Calculated properties

ScMg6In3B8 in P-6m2, hexagonal by r2SCAN with the coupling to phonons → Sommerfeld constant γ from r2SCAN 16.81 mJ/(mol K²)
CaC6 in P6/mmm by r2SCAN with the coupling to phonons → Sommerfeld constant γ from r2SCAN 7.52 mJ/(mol K²)
NiAs-type PtPb by r2SCAN with the coupling to phonons → Sommerfeld constant γ from r2SCAN 4.00 mJ/(mol K²)
ScZrMoTc3 in R3m by r2SCAN with the coupling to phonons → Sommerfeld constant γ from r2SCAN 23.08 mJ/(mol K²)
LiAl3 in P63/mmc by r2SCAN with the coupling to phonons → Sommerfeld constant γ from r2SCAN 4.58 mJ/(mol K²)
Pd2AgAu in I4/mmm, tetragonal by r2SCAN with the coupling to phonons → Sommerfeld constant γ from r2SCAN 4.65 mJ/(mol K²)
Y2Zr2TcH6 in I4/mmm by r2SCAN with the coupling to phonons → Sommerfeld constant γ from r2SCAN 6.42 mJ/(mol K²)
LaIrGe in I41md by r2SCAN with the coupling to phonons → Sommerfeld constant γ from r2SCAN 3.02 mJ/(mol K²)
Li2PdSi2 in I41/amd by r2SCAN with the coupling to phonons → Sommerfeld constant γ from r2SCAN 5.08 mJ/(mol K²)
zirconium digermanide in Cmcm, orthorhombic by r2SCAN with the coupling to phonons → Sommerfeld constant γ from r2SCAN 2.33 mJ/(mol K²)
Li4MgAl in Immm, orthorhombic by r2SCAN with the coupling to phonons → Sommerfeld constant γ from r2SCAN 6.85 mJ/(mol K²)
ZrSiS in P4/nmm by r2SCAN with the coupling to phonons → Sommerfeld constant γ from r2SCAN 0.88 mJ/(mol K²)
ZrCu2Cd in Fm-3m by r2SCAN with the coupling to phonons → Sommerfeld constant γ from r2SCAN 3.91 mJ/(mol K²)
ThPd2Ge2 in P4/nmm by r2SCAN with the coupling to phonons → Sommerfeld constant γ from r2SCAN 6.18 mJ/(mol K²)
Tc2AlSi2 in I4/mmm, tetragonal by r2SCAN with the coupling to phonons → Sommerfeld constant γ from r2SCAN 15.68 mJ/(mol K²)
TlPb6S7 in R-3 by r2SCAN with the coupling to phonons → Sommerfeld constant γ from r2SCAN 19.27 mJ/(mol K²)
LuYAg2 in Fm-3m, cubic by r2SCAN with the coupling to phonons → Sommerfeld constant γ from r2SCAN 6.75 mJ/(mol K²)
BaIr2BP in I4mm, tetragonal by r2SCAN with the coupling to phonons → Sommerfeld constant γ from r2SCAN 3.31 mJ/(mol K²)
ZrSi2-type hafnium disilicide by r2SCAN with the coupling to phonons → Sommerfeld constant γ from r2SCAN 1.90 mJ/(mol K²)
YSn4As5 in I4/m, tetragonal by r2SCAN with the coupling to phonons → Sommerfeld constant γ from r2SCAN 11.60 mJ/(mol K²)
CeRhPt4Si in P4/mmm, tetragonal by r2SCAN with the coupling to phonons → Sommerfeld constant γ from r2SCAN 4.73 mJ/(mol K²)
Mg3Ti2B10 in P6/mmm, hexagonal by r2SCAN with the coupling to phonons → Sommerfeld constant γ from r2SCAN 6.76 mJ/(mol K²)
Hf3Tc2Zn in P-3m1, trigonal by r2SCAN with the coupling to phonons → Sommerfeld constant γ from r2SCAN 8.00 mJ/(mol K²)
Zr3HgAl in Cmmm, orthorhombic by r2SCAN with the coupling to phonons → Sommerfeld constant γ from r2SCAN 11.64 mJ/(mol K²)
TiRuRhIn in R-3m, rhombohedral by r2SCAN with the coupling to phonons → Sommerfeld constant γ from r2SCAN 1.21 mJ/(mol K²)
TiVMoB2 in Pmc21 by r2SCAN with the coupling to phonons → Sommerfeld constant γ from r2SCAN 2.96 mJ/(mol K²)
Ba2Sr2Sn3Si in Imm2, orthorhombic by r2SCAN with the coupling to phonons → Sommerfeld constant γ from r2SCAN 6.18 mJ/(mol K²)
TiCuAl2 in P4/mmm, tetragonal by r2SCAN with the coupling to phonons → Sommerfeld constant γ from r2SCAN 4.73 mJ/(mol K²)